lead titanium oxide [No. 148], (0001) surface
functional: r²SCAN+rVV10
E_surf: 0.15 J m-2

C26H26O2N10S14 [P-1], (011) surface
functional: r²SCAN+D4
E_surf: 0.11 J m-2

LaCo5 [No. 74], (011) surface, terminated by half a layer of Co, with La beneath
functional: r²SCAN
E_surf: 1.60 J m-2

ZrTaAlC [No. 186], (10-10) surface, film thickness 5.5 Å
functional: PET-MAD-S 1.6 (machine-learned potential)
E_surf: 2.51 J m-2

YMg5Zr4 [Cmmm], (010) surface
functional: r²SCAN
E_surf: 0.87 J m-2

Ti3C2N [Immm], (103) surface
functional: r²SCAN
E_surf: 1.61 J m-2

TiTa5Re4 [No. 123], (105) surface
functional: r²SCAN
E_surf: 3.18 J m-2

Co2AgCu [No. 166], (11-20) surface, film thickness 6.5 Å
functional: HSE06
remark: doubtful: it includes the strain energy of another functional's geometry
E_surf: 0.88 J m-2

hexagonal FeGe [P6/mmm], (10-10) surface
functional: r²SCAN
E_surf: 1.28 J m-2

SrCa2LaNiFeNb2O12 [No. 9], (112) surface
functional: r²SCAN
E_surf: 1.18 J m-2

CsEuAsSe3 [No. 14], (100) surface
functional: r²SCAN+rVV10
E_surf: 0.27 J m-2

CePtSi [No. 109], (112) surface
functional: r²SCAN
E_surf: 1.18 J m-2

6H hexagonal perovskite Ba3Cr2MoO9, (10-12) surface, terminated by half a layer of Ba, with BaO2 beneath
functional: r²SCAN+U
E_surf: 1.28 J m-2

In2TeO6 [P321], (11-21) surface
functional: r²SCAN
remark: may be polar
E_surf: 1.30 J m-2

LuCo3Be2 [No. 191], (10-11) surface
functional: r²SCAN
E_surf: 2.39 J m-2

AgZnGaS3 [No. 8], (010) surface, film thickness 5.7 Å
functional: LDA
remark: doubtful: it includes the strain energy of another functional's geometry
E_surf: 0.58 J m-2

CsNH2SO3 [P21/c], (100) surface, ending in O over Cs
functional: r²SCAN
E_surf: 0.20 J m-2

Nb2MoB2 [P4/mbm], (221) surface
functional: r²SCAN
E_surf: 3.44 J m-2

LaCuTe2 [No. 10], (001) surface
functional: r²SCAN+rVV10
E_surf: 0.29 J m-2

Ni3CuAl3 [No. 160], (11-20) surface, film thickness 5.3 Å
functional: PET-OMat-S (machine-learned potential)
E_surf: 1.42 J m-2

MgCd3S4 [P-4m2], (100) surface
functional: r²SCAN
E_surf: 0.52 J m-2

LiScSi2O6 pyroxene [No. 15], (100) surface, terminated by half a layer of O, with O, Si, half a layer of O and LiSc beneath
functional: r²SCAN
E_surf: 1.25 J m-2

K2GeH2 [No. 2], (010) surface
functional: r²SCAN
E_surf: 0.14 J m-2

Pt2GaSi2 [No. 194], (10-10) surface
functional: r²SCAN
E_surf: 1.15 J m-2

AgIn32As7P24 [No. 35], (001) surface
functional: r²SCAN+rVV10
E_surf: 1.02 J m-2

CaYAlTiO6 [No. 7], (11-2) surface
functional: r²SCAN
E_surf: 1.48 J m-2

Ba2SrBN3 [No. 123], (110) surface, Ba2SrBN3-terminated, with Ba2SrBN3 beneath
functional: r²SCAN
E_surf: 0.40 J m-2

Y3Rh2PdIn3 [No. 189], (10-10) surface, film thickness 19.4 Å
functional: WC
remark: doubtful: it includes the strain energy of another functional's geometry
E_surf: 1.48 J m-2

Sr2NiCu3Si2 [No. 156], (11-20) surface, film thickness 4.1 Å
functional: MACE-MPA-0 (machine-learned potential)
E_surf: 0.99 J m-2

half-Heusler HfRhAs [F-43m], (100) surface
functional: r²SCAN
E_surf: 1.89 J m-2

Y3Co2Sn3 [No. 12], (010) surface, film thickness 10.8 Å
functional: AM05
remark: doubtful: it includes the strain energy of another functional's geometry
E_surf: 1.66 J m-2

Ti2PtAgAl2 [No. 187], (11-20) surface, film thickness 4.4 Å
functional: HSE06
remark: doubtful: it includes the strain energy of another functional's geometry
E_surf: 1.67 J m-2